Calculated properties

Compound	Space group	System	Method	Result
ThOTe	No. 129	(001) surface plane, outermost layer Te, subsurface Th	DFT-r2SCAN	outward relaxation of surface Te atoms relative to the slab center 0.00 Å
HfSb	No. 198	(110) surface plane, outermost layer Sb, subsurface HfSb	DFT-r2SCAN	outward relaxation of surface Sb atoms relative to the slab center 0.06 Å
ScMgCo4	F-43m	(100) surface, ending in half a plane of Mg over 2 Co	DFT-r2SCAN	outward relaxation of surface Mg atoms relative to the slab center 0.06 Å
VRhO₄	No. 63	(001) surface plane, outermost layer a half-occupied layer of Rh, subsurface O	DFT-r2SCAN	outward relaxation of surface Rh atoms relative to the slab center -0.28 Å
Ti₆CN₂	No. 136	(001) surface plane, outermost layer Ti₂N, subsurface Ti₂C	DFT-r2SCAN	outward relaxation of surface N atoms relative to the slab center -0.10 Å; outward relaxation of surface Ti atoms relative to the slab center -0.12 Å
NbMgF₆	No. 12	(100) surface plane, outermost layer a half-occupied layer of F, subsurface 2 F and MgNb	DFT-r2SCAN	outward relaxation of surface F atoms relative to the slab center 0.04 Å
BaGa2B2O7	Cmcm	(100) surface, ending in half a plane of BaO over B	DFT-r2SCAN	outward relaxation of surface Ba atoms relative to the slab center -0.20 Å; outward relaxation of surface O atoms relative to the slab center -0.04 Å
AgFeV2O7	P-1	(100) surface, ending in O over O and AgFe	r2SCAN+U	outward relaxation of surface O atoms relative to the slab center -0.15 Å